DFT results

## PdNi [P3̄m1, trigonal]
PET-OMat-S (machine-learned potential) results
cell volume: 53.12 Å³
number of atoms in the cell: 4
volume per atom: 13.28 Å³

## TiTa₂NbO₈ [Imm2, orthorhombic]
PET-OMat-S (machine-learned potential) results
cell volume (24 atoms): 284.0 Å³
volume per atom: 11.83 Å³

## TbVO₄ [I4₁/amd, tetragonal]
rVV10 results
cell volume: 332.2 Å³
number of atoms in the cell: 24

## LiAsO₂ [P2₁/m, monoclinic]
r2SCAN+D3(BJ) results
cell volume: 101.4 Å³
number of formula units Z: 2